formula  space group  method  remark  result
Cu1 Ge1 Mn1 S4  Imma  DFT (r2SCAN)  -  root-mean-square displacement of Cu along one axis at 298 K 0.104 Å; root-mean-square displacement of Mn along one axis at 298 K 0.084 Å; root-mean-square displacement of Ge along one axis at 298 K 0.092 Å; root-mean-square displacement of S along one axis at 298 K 0.091 Å
Ag1 F6 Si1  P-1  DFT (r2SCAN)  -  stiffness matrix element C44 31.2 GPa; stiffness matrix element C55 31.7 GPa; stiffness matrix element C66 20.6 GPa; stiffness matrix element C14 -14.7 GPa; stiffness matrix element C15 8.9 GPa; stiffness matrix element C16 1.6 GPa
KIO4 (potassium periodate)  I4_1/a  DFT (r2SCAN)  -  rate of change of the top mode's frequency with pressure 4.5 cm-1/GPa; mode Grüneisen parameter γ(ω_max) 0.14; minimum of −∂ln ωi/∂ln V over modes with ωi ≥ 50 cm-1 -0.32; B0 26 GPa
Na2Te4O9 (sodium tetratellurite)  P-1  r2SCAN shifted to the HSE06 gap  -  photon energy at which the direct absorption coefficient reaches 1 μm⁻¹ 4.38 eV; calculated absorption onset relative to the band gap 0.13 eV; photon energy at which the direct absorption coefficient reaches 10 μm⁻¹ 4.53 eV; direct contribution to the absorption coefficient at 589 nm 0.00 per μm; ideal solar cell efficiency for a 0.5 μm thick absorber with direct absorption only 0.0 %
BaNi6Al12  R-3m  DFT (r2SCAN)  -  volume-normalised absorption cross-section of a small spherical particle in water over 400–700 nm 13 μm²/μm³; volume-normalised absorption cross-section of a small spherical particle in water over 700–1350 nm 4.5 μm²/μm³
Ba1 Mg1 O6 Sr1 Ta1  F-43m  DFT (r2SCAN)  -  Curie temperature TC 135 K; mean-field transition temperature TMF 184 K; TCW 184 K; magnon bandwidth W 914 meV
Hg1 Mg1 Se2  P1  r2SCAN+rVV10 shifted to the HSE06 gap  -  long-wavelength refractive index 2.61; ε_inf 6.80; n(589 nm) 3.00; optical birefringence (λ → ∞) 0.393; refractive-index anisotropy at 589 nm 0.506; photon energy at which the direct absorption coefficient reaches 1 μm⁻¹ 1.82 eV
Sr2Pt2Au  C2/c  DFT (r2SCAN)  -  bare conduction-electron plasma energy Ep 3.10 eV; lowest bare plasma energy over all polarisations 2.57 eV; position of the lowest plasmon resonance 9.44 eV; solar absorptance of an opaque sample 51 %; luminous transmittance of a 10 nm thick film 32 %; bandwidth of hyperbolic dispersion 0.00 eV
paracostibite cobalt antimony sulfide  -  DFT (r2SCAN)  -  vibrational free energy at 50 K 43 meV atom⁻¹; vibrational free energy at 100 K 41 meV atom⁻¹; vibrational free energy at 200 K 28 meV atom⁻¹; vibrational free energy at 298 K 6 meV atom⁻¹; vibrational free energy at 600 K -103 meV atom⁻¹; vibrational free energy at 1000 K -306 meV atom⁻¹
Eu1 H6 K1 Mn1  F-43m  DFT (r2SCAN)  -  local magnetic moment on Eu 6.74 Bohr magnetons; local magnetic moment on Mn -1.49 Bohr magnetons
a-Se0.51Te0.36Ge0.13  -  r2SCAN+rVV10  a learned potential made the glass; this method failed its lab check; its conductivities tend to be low  Allen-Feldman thermal conductivity at 100 K 0.117 W/m·K; Allen-Feldman thermal conductivity at 150 K 0.121 W/m·K; Allen-Feldman thermal conductivity at 200 K 0.122 W/m·K; Allen-Feldman thermal conductivity at 250 K 0.123 W/m·K; Allen-Feldman thermal conductivity at 400 K 0.124 W/m·K; Allen-Feldman thermal conductivity at 500 K 0.124 W/m·K
Pb (100)/1L α-In2Se3 (octahedral In down) junction  -  r2SCAN+rVV10  -  unrelaxed W_sep 0.505 J/m^2; height of the monolayer above the substrate surface 2.82 Å; work function Φ of the contact 3.972 eV; change in E_vac after adding the 2D layer -0.123 eV